Within r2SCAN+rVV10, Cr<sub>2</sub>PdTe<sub>6</sub> (space group P-31m) (+0.5% uniaxial strain along [11-20]) is found to have a magnetization M of 0.6 μB/atom.
Within r2SCAN+U, SrLaCrO<sub>4</sub> (space group I4mm) is found to have a magnetization M of 0.0 μB/atom.
Hf<sub>2</sub>SbO<sub>2</sub> (space group I4/mmm) was studied in r²SCAN, where its magnetization M equals 0.0 μB/atom.
Within r²SCAN, ZrAg<sub>2</sub> (space group I4/mmm) is found to have a magnetization M of 0.0 μB/atom.
Hf<sub>3</sub>CoGa<sub>3</sub>Ge<sub>2</sub> (space group P-62m) was studied in r²SCAN, where its magnetization M equals 0.2 μB/atom.
Within r²SCAN, TlOsO<sub>4</sub> (space group I4<sub>1</sub>/a) is found to have a magnetization M of 0.0 μB/atom.
Pb<sub>4</sub>FeSb<sub>6</sub>S<sub>14</sub> (space group P2<sub>1</sub>/c) was studied in BLYP (remark: it relaxed far from the starting structure; in its own antiferromagnetic order), where its magnetization M equals 0.0 μB/atom.
Within r²SCAN, the (110) facet of zircon-type yttrium chromate(V) (7.5 Å film) is found to have a magnetization M of 0.2 μB/atom.
Within r2SCAN+rVV10, ordered ZnTe<sub>0.5</sub>S<sub>0.5</sub> (space group Pmn2<sub>1</sub>) is found to have a magnetization M of 0.0 μB/atom.
Within r2SCAN+rVV10, Rb<sub>4</sub>Sc<sub>3</sub>PuTe<sub>8</sub> (space group R-3m) is found to have a magnetization M of 0.0 μB/atom.
chromium (space group Im-3m) was studied in RPBE (remark: in its own antiferromagnetic order), where its magnetization M equals 0.0 μB/atom.
Sr<sub>2</sub>GeS<sub>4</sub> (space group Fd-3m) was studied in r²SCAN, where its magnetization M equals 0.0 μB/atom.
MoCoGe (space group Pnma) was studied in r²SCAN, where its magnetization M equals 0.3 μB/atom.
TaO(AsO<sub>4</sub>) (space group Cmc2<sub>1</sub>) was studied in r²SCAN, where its magnetization M equals 0.0 μB/atom.
Within r2SCAN+U, ZnMnSn<sub>2</sub>O<sub>6</sub> (space group R3) is found to have a magnetization M of 0.0 μB/atom.
MnZn<sub>6</sub> (space group Fm-3m) was studied in r²SCAN, where its magnetization M equals 0.0 μB/atom.